Simulation summary

At the DFT-r2SCAN level, TeSe3O (P1) (-2% biaxial strain in the (010) plane) shows an atomic volume of 27.0 A^3/atom. According to AM05, AlCd₂LiO₄ (I4̄2m) has an atomic volume of 13.2 A^3/atom.